Calculated properties

[r2SCAN+U fit to orders] MnF3 (C2/c): spin-wave bandwidth (total-energy mapping method) = 57 meV, Weiss constant from a fit to ordered spin states = 213 K, spin-wave stiffness D from energy mapping = 52 meV Å² [expt.: Curie-Weiss temperature = 8 K]